Computed values

1. Sn$_{3}$Si$_{6}$C (space group Imm2, No. 44), (001) biaxial strain, ε = -0.5%: DFT-r2SCAN maximum distance from Sn to its first-shell neighbors 2.562 Å, out-of-plane strain normal to (001) 0.417 %